{"compound": "BaCuS2", "space_group": "P4/mmm, no. 123", "method": "SevenNet-0 (machine-learned potential)", "cell volume (4 atoms) [Å³]": 98.75}
{"compound": "La2SnS5", "space_group": "Pbam, no. 55", "method": "PET-OMAD-S (machine-learned potential)", "remark": "doubtful: it relaxed to a cell whose proportions differ from the given one's by over 8%", "cell volume (16 atoms) [Å³]": 358.3, "volume per atom [Å³]": 22.39}
{"compound": "ZrMo2N3", "space_group": "Cmc21", "method": "r2SCAN meta-GGA", "cell volume (Z = 4) [Å³]": 259.1}
{"compound": "MoCoRh5Ge", "space_group": "Pmmm", "method": "r2SCAN meta-GGA", "cell volume (8 atoms) [Å³]": 107.8}
{"compound": "NiSnN2", "space_group": "P3m1, no. 156", "method": "PET-OMat-S (machine-learned potential)", "cell volume [Å³]": 52.23, "number of atoms in the cell": 4}
{"compound": "Pb3SiO8", "space_group": "Immm, no. 71", "method": "DFT (PBEsol)", "cell volume [Å³]": 298.2, "number of formula units Z": 2}
{"compound": "CaHgF4", "space_group": "Cmmm", "method": "SevenNet-l3i5 (machine-learned potential)", "cell volume (12 atoms) [Å³]": 205.7, "volume per atom [Å³]": 17.14}
{"compound": "GeSi3C4", "space_group": "Pmn2_1, no. 31", "method": "HSEsol", "cell volume [Å³]": 168.5, "number of formula units Z": 2}
{"compound": "Ta4WC5", "space_group": "R-3m, no. 166", "method": "r2SCAN meta-GGA", "cell volume (hexagonal axes) [Å³]": 329.5, "number of atoms in the cell": 30}
{"compound": "Pt4Si", "space_group": "P-42_1c, no. 114", "method": "r2SCAN meta-GGA", "cell volume [Å³]": 150.3, "number of formula units Z": 2, "volume per atom [Å³]": 15.03}
{"compound": "Rh", "space_group": "P6_3/mmc, no. 194", "method": "MACE-MPA-0 (machine-learned potential)", "cell volume [Å³]": 56.45, "number of atoms in the cell": 4}
{"compound": "WC-type TaC", "space_group": "P-6m2", "method": "r2SCAN meta-GGA", "cell volume (2 atoms) [Å³]": 23.01}
{"compound": "AgBiPCl", "space_group": "Pmn21", "method": "SevenNet-l3i5+D3(BJ) (machine-learned potential)", "cell volume [Å³]": 182.9, "number of atoms in the cell": 8}
{"compound": "Na2O", "space_group": "Fd-3m, no. 227", "method": "DFT (PBEsol)", "cell volume (24 atoms) [Å³]": 982.1}
{"compound": "Y5Pb2O12", "space_group": "C2/m, no. 12", "method": "DFT (PBEsol)", "cell volume [Å³]": 532.5, "number of atoms in the cell": 38}
{"compound": "Hf2Ru5B2Sb", "space_group": "P4/mbm", "method": "r2SCAN meta-GGA", "cell volume (20 atoms) [Å³]": 275.0, "volume per atom [Å³]": 13.75}
{"compound": "LaW2Si2C", "space_group": "P4/mmm, no. 123", "method": "DFT-LDA", "cell volume (6 atoms) [Å³]": 94.62}
{"compound": "Zr3Si3N8", "space_group": "R-3m, no. 166", "method": "DFT (PBEsol)", "cell volume (hexagonal axes, Z = 3) [Å³]": 454.5, "volume per atom [Å³]": 10.82}
{"compound": "Na2Cu(C5O5)2·6H2O", "space_group": "P-1, no. 2", "method": "r2SCAN+rVV10", "cell volume [Å³]": 398.5, "number of atoms in the cell": 41, "volume per atom [Å³]": 9.720}
{"compound": "InAl2As3", "space_group": "P3m1", "method": "DFT (PBE)", "cell volume (Z = 1) [Å³]": 153.8}
{"compound": "HgAl2Te4", "space_group": "P21/m", "method": "r2SCAN+rVV10", "cell volume (14 atoms) [Å³]": 451.6}
{"compound": "LiPt3Be2", "space_group": "P4/mmm, no. 123", "method": "r2SCAN meta-GGA", "cell volume [Å³]": 69.66, "number of formula units Z": 1}
{"compound": "In3Te", "space_group": "Imma", "method": "r2SCAN+rVV10", "cell volume (16 atoms) [Å³]": 454.2}
{"compound": "ZnCd3Hg2S4Se2", "space_group": "P1", "method": "Stillinger-Weber (force field)", "cell volume [Å³]": 299.9, "number of atoms in the cell": 12, "volume per atom [Å³]": 24.99}